compound  space group  case  theory  remark  calculated E_gap [eV]
Na₄O₁₆ThW₄  I4₁/a  -  HSE06  -  6.21
BiSc3S6  P21/m  -  GW (G₀W₀@r2SCAN)  -  2.76
AgCoCu₂ (112̄0)  R3m  5.2 Å thick film  r²SCAN  -  0.00
AgF₆GeTl  P312  -  DD-RSH-CAM  -  7.85
SrPt2Si  P6222  -  GGA-PBEsol  -  0.00
Hf2MoPd  Fm-3m  -  GGA-PBEsol  -  0.00
AgGaHg₂Se₄  I4̄2m  -  HSE06  -  0.55
Rb4AuHBr2  P2/m  -  HSE06  -  3.46
ScTi14Re5OsB18  Amm2  -  GGA-PBEsol  -  0.00
Nd₄O₁₉Os₆  I23  -  r²SCAN  4f levels left out  0.07
C₆H₁₀O  P2₁2₁2₁  -  HSE06  -  5.40
CoNi₂Zn  P4/mmm  -  MS1  -  0.00
Ga₂NiSc  Cmcm  -  r2SCAN+rVV10  -  0.00
MoS₃SeTi  P3m1  uniaxially strained by +2.25% along [112̄0], zero transverse strain  BEEF-vdW  -  0.00
MgSi4C4  P63/mmc  -  HSE06  -  1.80
Sn3Si7  I-4m2  -0.5% biaxial strain in the (001) plane  HSE12s  -  0.00